crystal; method; remark; out-of-plane ε∞ of the film
Fm-3m ZrO2(110), distorted by relaxation, on Fm-3m TiC(100); r2SCAN+rVV10; this method missed its lab check; 5.31